Simulation summary

We ran DFT-r2SCAN on La2Cu3Au (Fmmm) and found that its elastic constant (C11) is 85.5 GPa, its elastic constant (C12) is 56.1 GPa, its elastic constant (C13) is 55.1 GPa, its elastic constant (C22) is 118 GPa, its elastic constant (C23) is 87.9 GPa and its elastic constant (C33) is 118 GPa.
When Al₂TeS₂ (I4₁md) (T = 300 K) is calculated with r2SCAN+rVV10, the lattice thermal conductivity (a) is 5.3 W/(m K), the lattice thermal conductivity (b) is 5.3 W/(m K) and the lattice thermal conductivity (c) is 5.7 W/(m K).
When Ir₅Nb₄Zr (P4/mmm) is calculated with DFT-r2SCAN, the resistivity times mean free path along worst axis is 9.11 ×10⁻¹⁶ Ω m².
When CoCu₂Sc (P4/mmm) is calculated with SevenNet-l3i5 (machine-learned potential), the formation energy is -0.13 eV/atom.